Calculated properties

Crystal; Symmetry; System; Functional; Remark; Result; experimental value
Hf2 In3 Zr3; Immm, orthorhombic; -; r2SCAN; -; "stiffness coefficient c11 138 GPa; stiffness coefficient c12 99.4 GPa; stiffness coefficient c13 81.6 GPa; stiffness coefficient c22 160 GPa; stiffness coefficient c23 59.3 GPa; stiffness coefficient c33 165 GPa"; -
Sr3TaP3O; Pnma; -; r²SCAN+rVV10; -; "⟨V_Bader⟩(Sr) 19.7 Å3; ⟨V_Bader⟩(Ta) 16.2 Å3; ⟨V_Bader⟩(P) 38.8 Å3; ⟨V_Bader⟩(O) 16.8 Å3"; -
O4 Sc2 Zn1; Fd-3m, cubic; point defect v_Zn; r²SCAN with HSE06 band edges; -; "unpaired electron count at charge -1 1; unpaired electron count at charge -2 0.00"; -
Tl3La2PuS6; C2/m; -; r²SCAN+rVV10; -; magnetic moment 0.00 Bohr magnetons per atom; -
Al2 O7 Si2; C2/m, monoclinic; point defect Al_Si, in the growth that favours it most; r²SCAN with HSE06 band edges; The perfect crystal gains by a distortion that a defect or a carrier set off in another calculation, so it is probably unstable at 0 K, and these numbers are for the undistorted form; "E_form at the VBM (q = +2) -0.98 eV; E_form at the VBM (q = 0) 1.51 eV; E_form at the VBM (q = -1) 3.49 eV"; -
Ag1 In1 Se4 Sn1; I-4, tetragonal; -; TASK; -; computed bandgap energy 1.64 eV; Ag1 In1 Se4 Sn1 (tetragonal): band gap 0.94 eV
C1 Si1 Ta2; P63/mmc, hexagonal; -; LDA; -; heat of formation -0.60 eV/atom; -
Cl6 Cr1 In1 Pb1; P312, trigonal; -; r²SCAN+U+rVV10 shifted to the HSE06 gap; -; "computed onset–gap separation (E_onset − E_gap) 0.15 eV; photon energy at which the direct absorption coefficient reaches 10 μm⁻¹ 2.52 eV; α_direct at λ = 589 nm 0.00 per μm; photovoltaic efficiency limit of a 0.5 μm film from direct optical transitions 11.3 %"; -
Hf1 Ni2 Si2; I4/mmm, tetragonal; -; r2SCAN; -; atomic volume 13.3 A^3/atom; -
Ta2Ir2In; P4/mbm; -; r2SCAN; -; "absolute value of the nuclear quadrupole coupling constant of indium 5.48 MHz; highest nuclear quadrupole resonance frequency of indium 0.913 MHz"; -
Ba6 N2 Se3; R-3c, rhombohedral; temperature: 600, bands: hse06, carriers: holes, doping: 19; phonons at Γ and the response to a field (r²SCAN); -; "static relative permittivity supplied to AMSET 24.3; effective polar-optical-phonon (POP) energy 30 meV"; -
cubic In2O3; -; C_O-Al_In associate; HSE06; -; "E_bind (Fermi level at the conduction band minimum, positive = bound) 0.87 eV; E_bind (neutral pair from neutral constituents, positive = bound) 0.87 eV"; -
PaOI3; C2/m; (100) surface; r²SCAN+rVV10; -; specific surface energy 0.12 J/m^2; -
F1 Ga1 K1 O4 P1; Pna21, orthorhombic; -; r2SCAN; -; magnetic moment 0.00 Bohr magnetons per atom; -
ScPdCuAl; F-43m; -; r2SCAN; -; "mean net atomic charge of Sc from Bader analysis 1.58 e; mean net atomic charge of Pd from Bader analysis -1.78 e; mean net atomic charge of Cu from Bader analysis -0.85 e; mean net atomic charge of Al from Bader analysis 1.05 e"; -
C6H10N18O4; P21/c, monoclinic; -; r²SCAN+rVV10; -; "electron density-of-states effective mass 15 m0; effective DOS N_c (T = 300 K) 1.4e+21 cm⁻³; energy separation to the next conduction band 0.00 eV; hole mass 5.5 m0; DOS effective mass m*_DOS (holes) 7.8 m0; valence-band effective DOS at 300 K 5.4e+20 cm⁻³"; -
Mn1 O32 S8 Te7; P1, triclinic; -; HSE06; the magnetic order is undecided; magnetic moment 0.06 Bohr magnetons per atom; -
Ge1 Mn5; P-1, triclinic; -; r2SCAN; -; heat of formation -0.05 eV/atom; -
Ag1 In1 Pd1 Pt1; F-43m, cubic; -; r2SCAN; -; "⟨V_Bader⟩(Pd) 16.8 Å3; ⟨V_Bader⟩(Pt) 19.9 Å3; ⟨V_Bader⟩(Ag) 15.3 Å3; ⟨V_Bader⟩(In) 14.8 Å3"; -
BeSiAsP; Cc; -; r2SCAN; -; "formation energy relative to the convex hull 4 meV/atom; cohesive energy 4.05 eV/atom; ρ_calc 3.34 g cm⁻³"; -
BaSrMgZn; P4mm; -; r2SCAN; -; "occupation n_5p per Ba atom 6.0; DOS-weighted average of E − E_F over occupied Ba 5p states -14.16 eV; occupation n_3d per Zn atom 10; DOS-weighted average of E − E_F over occupied Zn 3d states -7.19 eV"; -
Cr1 Ga2 S4; P-3m1, trigonal; +1.5% biaxial strain in the (0001) plane, other dimensions held; PBEsol+DMFT; -; computed bandgap energy 0.00 eV; -
Zn6Ga12Sn; R-3m; -; r2SCAN; -; total DOS at the Fermi energy calculated with SOC 0.35 per eV per atom; -
CH6F6N3As; R-3m, rhombohedral; at 4.5 GPa; r²SCAN+D3(BJ); doubtful: two programs disagree under rVV10; "mean nearest-neighbour (NN) spacing 1.323 Å; shortest F nearest-neighbour distance 1.731 Å; longest F bond length in the first coordination shell 1.735 Å"; -
ZrTa2SiC4; P3m1; -; PET-MAD-S 1.6 (machine-learned potential); -; wavenumber of the lowest-lying optical phonon at the Brillouin zone centre (negative if imaginary) 74.16 cm-1; -
Ti2S3; R-3m; -; r²SCAN+rVV10; -; heat of formation -1.60 eV/atom; -
Ge4 Se1 Sn1 Te4; R3m, rhombohedral; -; r²SCAN+rVV10; -; "EFG V_zz (Sn) -3.88 ×10²¹ V/m²; electric field gradient asymmetry η at the tin nucleus 0.00; EFG V_zz (Se) -4.00 ×10²¹ V/m²; electric field gradient asymmetry η at the selenium nucleus 0.00"; -
Ag1 La3 S7 Si1; P63, hexagonal; -; r2SCAN; signs depend on the cell's orientation; "second harmonic generation (SHG) coefficient d31 2.38 pm/V; second harmonic generation (SHG) coefficient d33 0.76 pm/V"; -
Be1 Te1; F-43m, cubic; -0.75% uniaxial strain along [110]; PET-OMat-S (machine-learned potential); -; "wavenumber of the lowest-lying optical phonon at the Brillouin zone centre (negative if imaginary) 459.2 cm-1; orientation-averaged phonon thermal conductivity at 300 K 80.23 W/mK; mean phonon thermal conductivity κ_ph at 300 K, excluding phonon-isotope scattering 160.9 W/mK"; -
Co1 Nb2 S6; P-1, triclinic; -; r²SCAN+rVV10; -; electronic density of states at the Fermi level N(E_F) 0.13 per eV per atom; -
Ba4 Cu1 Pt2 Zn1; P-6m2, hexagonal; -; r²SCAN+rVV10; -; "mean net atomic charge of Ba from Bader analysis 0.84 e; mean net atomic charge of Pt from Bader analysis -1.48 e; mean net atomic charge of Cu from Bader analysis -0.30 e; mean net atomic charge of Zn from Bader analysis -0.10 e"; -
P2 S8 Sr1 Th1; P42/mbc, tetragonal; -; r²SCAN+rVV10 shifted to the HSE06 gap; -; "photon energy at which the direct absorption coefficient reaches 1 μm⁻¹ 3.66 eV; computed onset–gap separation (E_onset − E_gap) 0.30 eV; photon energy at which the direct absorption coefficient reaches 10 μm⁻¹ 4.26 eV; α_direct at λ = 589 nm 0.00 per μm; photovoltaic efficiency limit of a 0.5 μm film from direct optical transitions 0.8 %"; -